DFT results

Calculations on stannite-type ZnCu2GeSe4 with MACE-MPA-0 (machine-learned potential) yield a cell volume of 361.5 Å³ and a number of atoms in the cell of 16.

With r2SCAN+rVV10, we obtain for La2BiS5 (Pbam) a cell volume (Z = 2) of 373.3 Å³.

Calculations on Hg3Ni2Ti (Fd-3m) with r2SCAN meta-GGA yield a cell volume of 1581 Å³, a number of atoms in the cell of 96 and a volume per atom of 16.47 Å³.

Calculations on ReMoS2Se2 (P-6m2) with PBE+D3(BJ) yield a cell volume of 111.5 Å³ and a number of atoms in the cell of 6.

With r2SCAN meta-GGA, we obtain for HfY2N2Se2 (I41/acd) a cell volume (56 atoms) of 1047 Å³ and a volume per atom of 18.69 Å³.

Calculations on NiCo2Ti3Si3 (P3m1) with DFT (PBEsol) yield a cell volume of 126.9 Å³ and a number of formula units Z of 1.

Calculations on AlReSi (P4/nmm) with r2SCAN meta-GGA yield a cell volume of 81.00 Å³ and a number of formula units Z of 2.

Calculations on MoWNbSe6 (Cm) with r2SCAN+D3(BJ)-ATM yield a cell volume (Z = 2) of 380.0 Å³.